Calculated properties

crystal & symmetry & system & theory & remark & result \\
\hline
cubic Ar(111) on top of post-perovskite CaPtO$_{3}$(010), lattice match 2 & - & - & r2SCAN+rVV10 & - & W$_{sep}$ 0.295 J/m^2; minimum atom–atom distance between film and substrate 3.16 Å; interface dipole -0.415 eV \\
C$_{4}$H$_{10}$Co$_{2}$Cs$_{2}$O$_{12}$P$_{4}$ & P2$_{1}$/c, #14 & - & r2SCAN+rVV10 shifted to the HSE06 gap & - & long-wavelength refractive index 1.58; clamped-ion dielectric permittivity ε(∞) 2.50; real part of the complex refractive index at 589 nm 1.59; Δn (long-wavelength limit) 0.022; birefringence (λ = 589 nm) 0.023; V-number 78 \\
Ag$_{5}$PuBr$_{12}$ & C2/m, #12 & - & r2SCAN+rVV10 & - & largest sphere-integrated spin magnetic moment 4.14 Bohr magnetons \\
ordered Sc$_{0.25}$Ga$_{0.75}$N & Pmn2$_{1}$, #31 & - & HSE06 & - & calculated minimum direct band gap 3.79 eV; calculated band-gap energy (incl. SOC) 3.79 eV \\
SrIrIn$_{5}$(101) surface & P4/mmm, #123 & outermost layer half a layer of Sr, subsurface In & r²SCAN & - & directionally averaged tensile surface stress 1.3 N/m \\
NaLiZnO2 & P3m1 & Mg substituting for Na, 1 in 9 & OFR2 & - & calculated largest spacing between adjacent energy levels near the Fermi level 1.655 eV; calculated HOMO-LUMO energy gap ΔE$_{HL}$ 0.000 eV \\
CdSbS$_{2}$Cl & Pnma, #62 & chlorine-on-sulfur antisite, site 4c at 0.24 0.25 0.33 & r2SCAN with HSE06 band edges & - & FWHM at room temperature of the luminescence from hole capture by a centre of charge -1 0.56 eV \\
Ba$_{3}$Pd$_{2}$Sb$_{3}$ & Cmcm, #63 & - & r2SCAN+rVV10 & - & principal component of the electric field gradient at the palladium site 10.6 ×10²¹ V/m²; electric field gradient asymmetry η at the palladium nucleus 0.63; Pd quadrupolar coupling constant C$_{Q}$ (absolute value) 170 MHz; frequency of the uppermost Pd NQR line 47.8 MHz \\
Ge(SeO$_{3}$)$_{2}$ & Pa$\bar{3}$, #205 & substitutional manganese on the germanium site & r2SCAN with HSE06 band edges & further charges may be stable & E$_{ZPL}$ (hole capture, initial charge -1) 3.53 eV; structural relaxation energy after a defect of charge -1 captures a hole 1.15 eV; mean energy of the phonons coupled to hole capture by a centre of charge -1 72 meV; free-to-bound emission peak (radiative hole capture, initial q = -1) 2.38 eV; FWHM at room temperature of the luminescence from hole capture by a centre of charge -1 0.72 eV \\
Cu$_{2}$Te$_{2}$O$_{5}$Cl$_{2}$ & P$\bar{4}$, #81 & - & r²SCAN & - & modulus of rigidity (G) 18.2 GPa; modulus of elasticity in tension 44.9 GPa; Poisson's ratio 0.23; crystallographic density D$_{x}$ 4.73 g/cm³; bulk modulus (K) 25.4 GPa; universal anisotropy 1.2 \\
SrPtAu11 & P-1 & neutral H interstitial, 26-atom cell, from the pure elements & HSE06 & doubtful: it includes the strain energy of another functional's geometry & defect formation energy 0.41 eV \\
Hf3Rh2Si3 & Cmcm & - & r²SCAN & - & DOS at E$_{F}$ with SOC 0.54 per eV per atom; spin-orbit-corrected cohesive energy E$_{coh}$ 6.36 eV per atom \\
Ca3In2As4 & Pnnm & - & r2SCAN+rVV10 & - & gravimetric heat capacity at constant volume (298 K) 0.330 J/(g K) \\
Cs3Al2As3 & P21/m & - & r2SCAN+rVV10 shifted to the HSE06 gap & - & calculated absorption onset energy minus bandgap 0.21 eV; E$_{onset}$ (direct absorption, α = 10/μm) 2.77 eV; optical absorption coefficient for vertical transitions at a wavelength of 589 nm 1.5 per μm; theoretical maximum power conversion efficiency of a 0.5 μm thick solar cell from direct absorption 21.0 % \\
NiNSe & P2$_{1}$/c, #14 & - & r2SCAN+rVV10 & - & reflectance at 450 nm 35 %; reflectance at 550 nm 47 %; reflectance at 633 nm 48 %; reflectance at 650 nm 47 % \\
La$_{3}$YO$_{6}$ & R$\bar{3}$, #148 & - & HSE06 & - & calculated minimum direct band gap 5.39 eV; calculated band-gap energy (incl. SOC) 5.37 eV; crystallographic density D$_{x}$ 5.75 g/cm³; energy above the lowest-energy combination of other phases 1 meV/atom \\
Ag2HgZrS2TeSe & P1 & - & r²SCAN & - & calculated E$_{g}$ 0.65 eV \\
Ti3Se4 & P63/m & Re substituting for Ti, 1 in 12 & PBEsol & - & ΔE$_{sub}$ 3.01 eV \\
Sn5Si & P-62m & - & PBEsol & - & bare in-plane plasma frequency ω$_{p}$,ab 10.17 eV; orientation-averaged ρλ product 6.665 10⁻¹⁶ Ω m²; ab-plane ρ × λ 6.766 10⁻¹⁶ Ω m²; ρλ along the c-axis 6.470 10⁻¹⁶ Ω m² \\
ordered Ga$_{0.25}$Al$_{0.75}$N & Pmn2$_{1}$, #31 & - & r²SCAN & - & N a-axis RMS displacement at 298 K 0.058 Å; rms displacement u$_{rms}$ of N along [010] at T = 298 K 0.059 Å; rms vibrational amplitude of nitrogen in the c direction at 298 K 0.060 Å \\
TiRhCo4 & F-43m & neutral Rh vacancy, 24-atom cell, from the pure elements & r²SCAN & doubtful & defect formation energy 2.97 eV \\
Mg2Zn2SeTe3 & P-4m2 & - & r²SCAN & - & frequency of the lowest Γ-point optical mode (negative values denote imaginary frequencies) 43.58 1/cm \\
BeSnP2 & I-42d & - & r²SCAN & - & average total dielectric constant (electronic + ionic) 11.8; mean polar optical phonon energy 42 meV; average phonon energy ⟨ħω⟩ 38 meV \\
BYNO & I4/m, #87 & at 300 K & r²SCAN & - & phonon frequency below which 50% of the heat is carried 138 1/cm; phonon frequency below which 90% of the heat is carried 305 1/cm \\